r2SCAN+rVV10 gives hexagonal NaKS2 in P-62m, no. 189 a magnetic moment per formula unit of 0.00 μB.
PBEsol gives LiPt3Cd2 in P4/mmm a net magnetic moment of 0.00 μB per formula unit.
r2SCAN predicts that tetragonal PtIr2V3 in P4/mmm, no. 123 has a total spin moment of 0.00 μB/formula unit.
r2SCAN predicts that Ho2Ni2AlB6 in Cmmm (remark: 4f moments left out) has a net moment per formula unit of 0.00 μB.
r2SCAN+rVV10 predicts that monoclinic PbNb2O6 (lead metaniobate) in C2/c, no. 15 has a magnetic moment per formula unit of 0.00 μB.
HSE06 predicts that MgFe2O3 in C2/m (remark: not the ground state; doubtful) has a magnetic moment of 0.00 μB per formula unit.
r2SCAN predicts that hexagonal Zr2LiS3 in P6_3/mmc, no. 194 (remark: the magnetic order is undecided) has a magnetic moment per formula unit of 0.76 μB.
r2SCAN predicts that TiTcSi in P-62m has a magnetic moment of 0.4 μB/formula unit.
r2SCAN predicts that orthorhombic VInCu2Ba4O10 in Fmm2, no. 42 has a net moment per formula unit of 0.00 μB.
r2SCAN+rVV10 predicts that cubic GaFe3 in Pm-3n, no. 223 has a total spin moment per formula unit of 7.45 μB.
PBE predicts that TiFe3O6 in R3 has a magnetic moment per formula unit of 4.02 μB.
HSE06 gives tetragonal SnAg2MnTe4 in I-42m, no. 121 (remark: other calculations of this phase find no net moment) a net magnetic moment of 5.00 μB per formula unit.